r2SCAN run on KBaAmO4 (#107) finished: unsigned on-site spin magnetic moment (Am, w/ SOC) = 3.63 Bohr magnetons
r2SCAN run on Ag2AuF6 (P21/c) finished: unsigned on-site spin magnetic moment (Ag, w/ SOC) = 0.30 Bohr magnetons, total spin moment M_spin with spin–orbit coupling (SOC) = 0.97 μB per formula unit